Computed values

formula, space group, theory, remark, result, experiment
Dy4Po3S4, C2/m, r2SCAN+rVV10, 4f levels left out, E_hull 0.0 meV atom⁻¹; ρ 7.58 g/cm^3; formation energy with SOC -1.843 eV atom⁻¹, -
(NH4)2TiF5, Pnma, r2SCAN+U+rVV10, -, E_hull 0.0 meV atom⁻¹; ρ 2.26 g/cm^3, -
CuAg2RbSe2, #58, r2SCAN+rVV10, -, E_hull 73 meV atom⁻¹; cohesion energy 3.24 eV atom⁻¹; ρ 5.69 g/cm^3, -
GdKFr2F6, #2, r2SCAN, -, E_hull 0.0 meV atom⁻¹; ρ 5.72 g/cm^3; formation energy with SOC -3.518 eV atom⁻¹, -
Pm2PrK3O6, #12, r2SCAN, 4f levels left out, E_hull 1 meV atom⁻¹; ρ 5.05 g/cm^3, -
Li4Fe3SbP4O16, #1, r2SCAN+U, -, E_hull 73 meV atom⁻¹; ρ 3.70 g/cm^3; formation energy with SOC -2.255 eV atom⁻¹, -
C16H12N8Zn, C2/c, r2SCAN+rVV10, -, E_hull 239 meV atom⁻¹; cohesion energy 5.12 eV atom⁻¹; ρ 1.55 g/cm^3, -
AuCs4I3, #65, r2SCAN+rVV10, -, E_hull 66 meV atom⁻¹; cohesion energy 2.78 eV atom⁻¹; ρ 4.27 g/cm^3; formation energy with SOC -1.340 eV atom⁻¹, -
Ga2HgCsBr8, #148, r2SCAN+rVV10, -, E_hull 73 meV atom⁻¹; cohesion energy 2.65 eV atom⁻¹; ρ 4.62 g/cm^3; formation energy with SOC -1.026 eV atom⁻¹, -
C13H10ClFO3S2, #2, r2SCAN+rVV10, -, E_hull 258 meV atom⁻¹; cohesion energy 4.94 eV atom⁻¹; ρ 1.71 g/cm^3, -
C12H18N4O2, #15, r2SCAN+rVV10, -, E_hull 173 meV atom⁻¹; cohesion energy 4.62 eV atom⁻¹; ρ 1.44 g/cm^3, -
Sr4CaTe5, I4/mmm, r2SCAN+rVV10, -, E_hull 10 meV atom⁻¹; cohesion energy 4.26 eV atom⁻¹; ρ 4.73 g/cm^3; formation energy with SOC -1.999 eV atom⁻¹, -
C6H13Cl2NO5, #4, r2SCAN+rVV10, -, E_hull 214 meV atom⁻¹; cohesion energy 4.20 eV atom⁻¹; ρ 1.68 g/cm^3, -
Bi2ZnF8, C2/m, r2SCAN, -, E_hull 25 meV atom⁻¹; cohesion energy 3.77 eV atom⁻¹; ρ 6.64 g/cm^3; formation energy with SOC -2.472 eV atom⁻¹, -
Cd2Hg2MgSe5, #119, r2SCAN+rVV10, -, E_hull 19 meV atom⁻¹; cohesion energy 2.61 eV atom⁻¹; ρ 6.17 g/cm^3; formation energy with SOC -0.672 eV atom⁻¹, -
Sr2OTe, Cmcm, r2SCAN+rVV10, -, E_hull 97 meV atom⁻¹; cohesion energy 4.75 eV atom⁻¹; ρ 4.72 g/cm^3; formation energy with SOC -2.440 eV atom⁻¹, -
KAgPaSe3, Cmcm, r2SCAN+rVV10, -, E_hull 0.0 meV atom⁻¹; cohesion energy 4.50 eV atom⁻¹; ρ 6.17 g/cm^3; formation energy with SOC -1.315 eV atom⁻¹, -
Pd3HgO6, #65, r2SCAN, -, E_hull 0.0 meV atom⁻¹; cohesion energy 3.53 eV atom⁻¹; ρ 8.76 g/cm^3; formation energy with SOC -0.549 eV atom⁻¹, -
Cu2Y4SrBaO10, #26, r2SCAN+U, -, E_hull 18 meV atom⁻¹; ρ 5.94 g/cm^3, -
Na3Nd(BO3)2, P21/c, r2SCAN, 4f levels left out, E_hull 0.0 meV atom⁻¹; ρ 3.74 g/cm^3, "density = 3.7 g/cm³ (monoclinic, single crystal)"
SrLaAgTe3, Pnma, r2SCAN+rVV10, -, E_hull 35 meV atom⁻¹; cohesion energy 4.27 eV atom⁻¹; ρ 6.27 g/cm^3; formation energy with SOC -1.459 eV atom⁻¹, -
MgCrSi4O10, P4/ncc, r2SCAN+U, -, E_hull 55 meV atom⁻¹; ρ 3.00 g/cm^3, -
HgTl2Br2Cl2, #12, r2SCAN+rVV10, -, E_hull 39 meV atom⁻¹; cohesion energy 2.48 eV atom⁻¹; ρ 6.46 g/cm^3; formation energy with SOC -0.846 eV atom⁻¹, -
NiSr3P2, #62, r2SCAN+rVV10, -, E_hull 81 meV atom⁻¹; cohesion energy 3.95 eV atom⁻¹; ρ 4.29 g/cm^3, -
BiCaO2I, #63, r2SCAN, -, E_hull 0.0 meV atom⁻¹; cohesion energy 4.26 eV atom⁻¹; ρ 6.23 g/cm^3; formation energy with SOC -1.908 eV atom⁻¹, -
RbBBr4, #31, r2SCAN+rVV10, -, E_hull 16 meV atom⁻¹; cohesion energy 3.24 eV atom⁻¹; ρ 3.57 g/cm^3, -
Cd2Mg2Te3Se, #5, r2SCAN+rVV10, -, E_hull 42 meV atom⁻¹; cohesion energy 2.91 eV atom⁻¹; ρ 4.75 g/cm^3; formation energy with SOC -0.835 eV atom⁻¹, -
InAu2SbSe4, #1, r2SCAN+rVV10, -, E_hull 125 meV atom⁻¹; cohesion energy 3.19 eV atom⁻¹; ρ 6.98 g/cm^3; formation energy with SOC -0.190 eV atom⁻¹, -
C11H23FeN2SSi2, #2, r2SCAN+rVV10, -, E_hull 138 meV atom⁻¹; cohesion energy 4.34 eV atom⁻¹; ρ 1.41 g/cm^3, -
SnHfS3, #62, r2SCAN+rVV10, -, E_hull 0.0 meV atom⁻¹; cohesion energy 5.18 eV atom⁻¹; ρ 5.52 g/cm^3; formation energy with SOC -1.298 eV atom⁻¹, "density = 5.578 g/cm³ (orthorhombic, calculated from X-ray cell)"
SnThLi2Se4, #10, r2SCAN+rVV10, -, E_hull 51 meV atom⁻¹; cohesion energy 4.35 eV atom⁻¹; ρ 5.75 g/cm^3; formation energy with SOC -1.361 eV atom⁻¹, -
Sc2Rb2As2O, #139, r2SCAN+rVV10, -, E_hull 8 meV atom⁻¹; cohesion energy 4.44 eV atom⁻¹; ρ 4.21 g/cm^3, -